First-principles data

When rhombohedral potassium copper chloride (KCuCl$_{2}$) in R$\bar{3}$m, rhombohedral is calculated with PBEsol, the unit cell volume (hexagonal axes) is 423.2 Å³ and the number of formula units Z is 3.

When monoclinic cesium potassium gold phosphide (CsKAuP) in P2$_{1}$/m, monoclinic is calculated with PBEsol+D3(BJ), the unit cell volume is 224.5 Å³ and the number of formula units Z is 2.

When BaSrHf2O6 in R3 is calculated with PBEsol, the unit cell volume (hexagonal axes) is 454.5 Å³ and the number of atoms in the cell is 30.

We ran HSE06 on WAlS3O in P-1 and found that its unit cell volume is 214.9 Å³ and its number of atoms in the cell is 12.